We ran HSE on TaLi2CsS4 (space group I-42m, no. 121) and found that its volume of the unit cell (Z = 2) is 423.8 Å³.
We ran r2SCANh on MoTa6PdLa8O32 (space group P1, no. 1) and found that its volume of the unit cell (48 atoms) is 648.5 Å³.
When Ba2Ge (space group Pnma, no. 62) is calculated with r²SCAN, the volume of the unit cell is 468.5 Å³ and the number of formula units Z is 4.
When Zn2Ca (space group Imma, no. 74) is calculated with revTPSS, the volume of the unit cell (12 atoms) is 242.2 Å³ and the volume per atom is 20.18 Å³.